DFT results

tetragonal AlBN2 (P-4m2), ε_biax = +2% in the (110) plane | DFT (PBEsol) | hole mass (harmonic mean over directions) 0.675 m_e | shear modulus (Hill average) 172.5 GPa | Young's modulus (Hill average) 419.4 GPa | energy relative to the unstrained cell 8.690 meV/atom | mean in-plane stress, positive in tension 8.492 GPa
tetragonal BiCrO4 (I4_1/a), bands: r2scan | r2SCAN meta-GGA | width W of the frontier d bands 1.26 eV | strongest hopping in the frontier d bands 0.072 eV | dimensions in which the strong hoppings join the ions 3 | spread of the frontier d orbitals' levels 0.17 eV
orthorhombic Th2O2NCl (Pmmn) | r2SCAN+rVV10 | energy of formation -3.3 eV per atom
monoclinic Hg2PO3F (Cm) | r2SCAN meta-GGA | electronic permittivity 3.74